First-principles data

A missing Se atom in LiMg₂InSe₄ (Pmn2₁) (crystallographic site 4b, atomic coordinates (0.25, 0.33, 0.12)) was studied in r²SCAN+rVV10 with HSE06 band edges (remark: further charges may be stable), where its zero phonon line (electron capture at charge +2) equals 1.74 eV and its classical barrier to nonradiative capture (electron capture at charge +2) equals 0.04 eV.